orthorhombic CsYMgS₃ (space group Cmcm) | r2SCAN+rVV10 | distance between the nearest magnesium and sulfur atoms: 2.39 Å | distance between the nearest yttrium and sulfur atoms: 2.76 Å | distance between the nearest cesium and sulfur atoms: 3.53 Å
K3B5O8(OH)2 (space group Fdd2) | r²SCAN | distance between the nearest hydrogen and oxygen atoms: 1.07 Å | distance between the nearest boron and oxygen atoms: 1.33 Å | distance between the nearest potassium and oxygen atoms: 2.65 Å
Pb(PF6)Br (space group P1) | r²SCAN | distance between the nearest phosphorus and fluorine atoms: 1.58 Å | distance between the nearest lead and fluorine atoms: 2.55 Å | distance between the nearest lead and bromine atoms: 2.88 Å
monoclinic NaClF₆ (space group C2/m) | r²SCAN | distance between the nearest chlorine and fluorine atoms: 1.79 Å | distance between the nearest sodium and fluorine atoms: 2.30 Å
Ta2VC2 (space group R-3m) | r²SCAN | distance between the nearest tantalum and carbon atoms: 2.14 Å | distance between the nearest vanadium and carbon atoms: 2.14 Å
tetragonal MnCu₈ (space group I4/mmm) | r²SCAN | NN Cu–Cu separation: 2.52 Å | distance between the nearest manganese and copper atoms: 2.58 Å
Nb14WFe (space group P4/mmm) | r²SCAN | distance between the nearest niobium and iron atoms: 2.81 Å | NN Nb–Nb separation: 2.81 Å | distance between the nearest niobium and tungsten atoms: 2.81 Å
orthorhombic Sr₃PtAu (space group Cmmm) | r²SCAN | distance between the nearest strontium and platinum atoms: 2.96 Å | distance between the nearest strontium and gold atoms: 3.15 Å
triclinic C₁₄H₁₈N₁₂NiO₈ (space group P-1) | r2SCAN+rVV10 | distance between the nearest oxygen and hydrogen atoms: 0.97 Å | distance between the nearest carbon and hydrogen atoms: 1.08 Å | distance between the nearest carbon and oxygen atoms: 1.25 Å | NN N–N separation: 1.31 Å | distance between the nearest carbon and nitrogen atoms: 1.33 Å | distance between the nearest nickel and oxygen atoms: 2.04 Å
monoclinic CrMn₃Ge (space group Cm) | r²SCAN | distance between the nearest chromium and manganese atoms: 2.63 Å | distance between the nearest manganese and germanium atoms: 2.67 Å
cubic Nb₆RuIr (space group Pm-3) | r²SCAN | NN Nb–Nb separation: 2.57 Å | distance between the nearest niobium and ruthenium atoms: 2.87 Å | distance between the nearest niobium and iridium atoms: 2.88 Å
Ni17S18 (space group R-3m) | r²SCAN | distance between the nearest nickel and sulfur atoms: 2.31 Å
orthorhombic UAm₃O₇ (space group Cmcm) | r2SCAN+U | distance between the nearest uranium and oxygen atoms: 2.12 Å | distance between the nearest americium and oxygen atoms: 2.27 Å
cubic V₆PtSb (space group Pm-3) | r²SCAN | NN V–V separation: 2.37 Å | distance between the nearest vanadium and platinum atoms: 2.71 Å | distance between the nearest vanadium and antimony atoms: 2.73 Å
orthorhombic CeP₂O₇ (space group P2₁2₁2₁) | r²SCAN | distance between the nearest phosphorus and oxygen atoms: 1.52 Å | distance between the nearest cerium and oxygen atoms: 2.22 Å
hexagonal ZrRh₂ (space group P6₃/mmc) | r²SCAN | distance between the nearest zirconium and rhodium atoms: 2.59 Å | NN Rh–Rh separation: 2.76 Å
cubic CuZnCr₄Te₈ (space group F-43m) | r2SCAN+rVV10 | distance between the nearest copper and tellurium atoms: 2.56 Å | distance between the nearest zinc and tellurium atoms: 2.61 Å | distance between the nearest chromium and tellurium atoms: 2.72 Å
tetragonal Ag₂AuGeTe₄ (space group I-42m) | r2SCAN+rVV10 | distance between the nearest germanium and tellurium atoms: 2.63 Å | distance between the nearest gold and tellurium atoms: 2.70 Å | distance between the nearest silver and tellurium atoms: 2.73 Å
orthorhombic La₂ZnO₄ (space group Pnma) | r²SCAN | distance between the nearest zinc and oxygen atoms: 1.84 Å | distance between the nearest lanthanum and oxygen atoms: 2.38 Å
orthorhombic RbCuZrS₃ (space group Cmcm) | r²SCAN | distance between the nearest copper and sulfur atoms: 2.28 Å | distance between the nearest zirconium and sulfur atoms: 2.60 Å | distance between the nearest rubidium and sulfur atoms: 3.31 Å
hexagonal Ca₃(BO₃)As (space group P6₃/mmc) | r²SCAN | distance between the nearest boron and oxygen atoms: 1.37 Å | distance between the nearest calcium and oxygen atoms: 2.34 Å | distance between the nearest calcium and arsenic atoms: 3.03 Å
monoclinic ScAuZn₁₁ (space group C2/m) | r²SCAN | NN Zn–Zn separation: 2.51 Å | distance between the nearest gold and zinc atoms: 2.56 Å | distance between the nearest scandium and zinc atoms: 3.09 Å
monoclinic Zr₂TiFe₄As₄ (space group Pm) | r²SCAN | distance between the nearest iron and arsenic atoms: 2.42 Å | distance between the nearest titanium and arsenic atoms: 2.54 Å | distance between the nearest zirconium and arsenic atoms: 2.74 Å
δ-CaTeO₃ | r2SCAN+rVV10 | distance between the nearest tellurium and oxygen atoms: 1.86 Å | distance between the nearest calcium and oxygen atoms: 2.29 Å